First-principles data

r²SCAN predicts that As2 In3 P1 (Pmm2) has a lowest zone-centre optic mode frequency (negative when imaginary) of 42.45 cm^-1, a lattice thermal conductivity (κ_xx + κ_yy + κ_zz)/3 at 300 K of 29.51 W m⁻¹ K⁻¹ and an orientation-averaged phonon thermal conductivity at 300 K for isotopically pure material of 29.57 W m⁻¹ K⁻¹.
r²SCAN predicts that alpha-NaFeO2-type SrHfN₂ has a calculated density of 8.57 g cm⁻³, a formation energy with respect to competing phases of 12 meV atom⁻¹ and an atomisation energy per atom of 6.06 eV per atom.
r²SCAN+SOC predicts that Ac2 In1 K3 S6 (C2/m) has an energy separation of the spin-split valence bands of 0.00 meV, a k-linear spin-splitting coefficient of the valence band of 0.00 eV Å, a conduction-band spin splitting of 0.00 meV and a linear spin-splitting coefficient of the conduction band of 0.00 eV Å.
r²SCAN+rVV10 and r²SCAN gives PbSnTe2 (R3m) an electron Fröhlich parameter α_e of 0.367, a polaron binding energy for electrons of 5.7 meV, a polaron effective mass m*_p (electron) of 0.24 m0 and an effective LO phonon energy ħω_LO of 15 meV.